Calculated properties

Calculations on Ba$_7$Rh(BO$_3$)$_6$ (space group R-3) with r²SCAN yield a c$_V$(298 K) of 0.392 J g⁻¹ K⁻¹.
With r2SCAN + spin-orbit coupling, we obtain for conduction electrons in SrBiO$_2$Cl (space group Cmcm) a max. power factor/τ (T = 300 K) of 16 ×10¹⁰ W/(m K² s), a max. power factor/τ (T = 600 K) of 28 ×10¹⁰ W/(m K² s) and a max. power factor/τ (T = 900 K) of 35 ×10¹⁰ W/(m K² s).
Calculations on intermetallic AuPt$_3$ (space group Pmmm) with LDA (remark: doubtful: it includes the strain energy of another functional's geometry) yield a formation energy from the elements of 0.07 eV atom⁻¹.
Calculations on the thallium rhodium fluoride Tl$_2$RhF$_6$ (space group Fm-3m) (-2% uniaxial strain along [110]) with GGA-PBEsol yield a magnetic moment of 0.11 μB per atom.
Calculations on Sr6I7Br5 (space group Amm2) with r2SCAN+rVV10 yield a volume of 43.7 Å3/atom.
Calculations on intermetallic Y$_3$Ir$_2$Al$_9$ (space group Immm) with r²SCAN yield a real dielectric function ε$_1$(633 nm) of -2.0 and an imaginary part of the dielectric function at 633 nm of 25.
Calculations on Sc$_2$NSe (space group R-3m) with r²SCAN yield a Fermi-level density of states of 0.42 per eV per atom.
With r²SCAN, we obtain for Ba2Pt6ZnP (space group R-3m) a mean Bader basin volume V$_{Bader}$ of Ba of 25.4 Å³, a mean Bader basin volume V$_{Bader}$ of Pt of 22.3 Å³, a mean Bader basin volume V$_{Bader}$ of Zn of 13.3 Å³ and a mean Bader basin volume V$_{Bader}$ of P of 13.3 Å³.
With r2SCAN+rVV10 with HSE06 band edges, we obtain for monolayer BiOCl on TiTe2 (remark: this method failed a lab check: a barrier's change between two contacts, against spectra) a Schottky barrier height for holes of 3.191 eV.
With r2SCAN + spin-orbit coupling, we obtain for free holes in rubidium palladium sulfide Rb$_2$Pd$_3$S$_4$ (space group Fmmm) (remark: The undoped crystal's own electrons and holes change the coefficient by 10 μV/K or more up to 10¹⁸ per cm³ at 900 K, and the second set's often at heavier doping and lower temperature too. Those values hang on the gap, and on giving electrons and holes the same relaxation time. r2SCAN usually makes a gap too narrow. HSE06 gives these bands a gap of 2.20 eV) a Seebeck coefficient S at T = 900 K and doping concentration 1e+18 cm⁻³ of 539 μV/K, a Seebeck coefficient S at T = 900 K and doping concentration 1e+19 cm⁻³ of 611 μV/K, a Seebeck coefficient S at T = 900 K and doping concentration 1e+20 cm⁻³ of 416 μV/K and a Seebeck coefficient S at T = 900 K and doping concentration 1e+21 cm⁻³ of 222 μV/K.
With r²SCAN, we obtain for intermetallic Ca$_2$PdPt$_4$Sn$_3$ (space group P-4m2) a Fermi-level density of states of 0.35 per eV per atom.
With HSE, we obtain for C$_8$H$_7$CoN$_3$O$_2$S$_2$ (011) (space group P-1) (S termination above C, from the bulk band edges) a surface ionisation energy of 6.71 eV.
Calculations on intermetallic IrPd$_2$ (space group Pnma) (on the lattice of CoPd2) with r²SCAN yield a density of states within about 0.4 eV of the Fermi energy of 1.264 states/eV per atom.
With r2SCAN + spin-orbit coupling, we obtain for Rb2NaVSe4 (space group Fddd) a VB spin splitting of 0.00 meV, a valence-band spin-splitting strength α$_v$ of 0.00 eV Å, a conduction band spin-splitting energy of 0.00 meV and a k-linear conduction-band spin-splitting coefficient of 0.00 eV Å.
With AM05, we obtain for the rubidium lithium nickel fluoride Rb$_2$LiNiF$_6$ (space group Fm-3m) (spins alternating (001) planes) (remark: doubtful: it includes the strain energy of another functional's geometry) a relative energy E$_{rel}$ (FM-initialized state taken as zero) of 9.95 meV per Ni atom.
With r2SCAN+rVV10, we obtain for MgSb$_2$S$_4$ (space group C2/m) an elastic tensor component C$_{11}$ of 43.9 GPa, an elastic tensor component C$_{12}$ of 19.0 GPa, an elastic tensor component C$_{13}$ of 8.0 GPa, an elastic tensor component C$_{22}$ of 88.4 GPa, an elastic tensor component C$_{23}$ of 16.2 GPa and an elastic tensor component C$_{33}$ of 41.5 GPa.
With r2SCAN+rVV10 with HSE06 band edges, we obtain for the hexagonal BN (0001)/hexagonal MoSe$_2$ (0001) heterointerface a VBM of BN relative to MoSe$_2$ of -1.44 eV and a CBM of BN relative to MoSe$_2$ of 2.68 eV.
With r2SCAN + spin-orbit coupling, we obtain for intermetallic Y$_2$ZrFe$_9$ (space group R-3m) a spin contribution to the magnetization of 1.21 T.
Calculations on Rb$_3$Re$_2$OBr$_{10}$ (space group I4/mmm) with r2SCAN+rVV10 yield a VB1–VB2 splitting in the spin channel of the VBM of 0.16 eV.
With r2SCAN+rVV10, we obtain for CClF$_3$ (space group Cmc2$_1$) a shear modulus μ of 4.7 GPa, a Young's modulus of elasticity of 12.0 GPa, a Poisson's ratio ν of 0.28, a ρ of 2.28 g/cc, a B of 9.0 GPa and an elastic anisotropy index Aᵁ of 2.3.
With r²SCAN, we obtain for the lithium magnesium aluminum fluoride LiMgAlF$_6$ (space group P321) (remark: signs depend on the cell's orientation) a r$_{41}$^el of 0.00 pm/V and a r$_{11}$^el of -0.02 pm/V.
Calculations on Fe2RhPt (space group Cmmm) with r²SCAN yield an absolute local spin moment on Fe including SOC of 3.33 μ_B.
Calculations on MgZr2Ru5Si2 (space group P4/mbm) with r²SCAN yield a Drude plasma frequency of 2.86 eV, a root-mean-square Fermi velocity of 3.22 ×10⁵ m/s, a resistivity–mean free path product (ρλ) of 22.0 ×10⁻¹⁶ Ω m², a smallest intraband plasma frequency of 2.13 eV, a max. plasma freq. of 3.92 eV and a ρ$_{0λ}$ along the best axis of 13.3 ×10⁻¹⁶ Ω m².
With HSE, we obtain for MgCd$_2$SeTe$_2$ (space group Immm) (remark: doubtful: it includes the strain energy of another functional's geometry) a formation energy from the elements of -0.64 eV atom⁻¹.